Calculated properties

r2SCAN+rVV10 run on Ba2SrS3 (P-3m1) finished: B0 = 49 GPa
GGA-PBEsol run on Ga5P2Sb3 (I-4m2) finished: B0 = 62 GPa
r²SCAN run on Ga2IrO6 (P42/mnm) finished: B0 = 229 GPa
r2SCAN+rVV10 run on Ba2AsCl (R-3m) finished: B0 = 30 GPa
r2SCAN+rVV10 run on TaSe (R-3m) finished: B0 = 60 GPa
r²SCAN run on TcFe14Co (Cmmm) finished: B0 = 167 GPa
r2SCAN+rVV10 run on C6H8Cu2Mo3N6O10 (P-1) finished: B0 = 29 GPa
r²SCAN run on LaPt4B (P6/mmm) finished: B0 = 191 GPa
r2SCAN+rVV10 run on Ag2CdGeS4 (Pmn21) finished: B0 = 62 GPa
r²SCAN run on Fe4Co8Al3Si (R-3m) finished: B0 = 212 GPa
r²SCAN run on LaAu2(SO4)4 (C2/m) finished: B0 = 36 GPa
r²SCAN run on Sc2AuIn (P4/mmm) finished: B0 = 89 GPa
r²SCAN run on CaPd4Ge2 (P42/mnm) finished: B0 = 129 GPa
r²SCAN run on CuRu2O4 (Fd-3m) finished: B0 = 188 GPa
r2SCAN+rVV10 run on MnPt2O6 (P-31m) finished: B0 = 88 GPa
r²SCAN run on LaPt2Sn (P63/mmc) finished: B0 = 106 GPa
r2SCAN+rVV10 run on C6H16MgO8 (P21/c) finished: B0 = 28 GPa
GGA-PBEsol run on Sc2GaAlN4 (P4/mmm) finished: B0 = 217 GPa
r²SCAN run on Ti6Co5Pt (Immm) finished: B0 = 169 GPa
r²SCAN run on NaAgF2 (R-3m) finished: B0 = 62 GPa
PET-OMat-S (machine-learned potential) run on NbOsP (F-43m) finished: B0 = 207 GPa
r2SCAN+U run on Zn2Mn3O8 (P63mc) finished: B0 = 169 GPa
r²SCAN run on Ti8Ru3Ag (P4/mmm) finished: B0 = 154 GPa
LDA+U run on Ca3InO (Pm-3m) finished: B0 = 60 GPa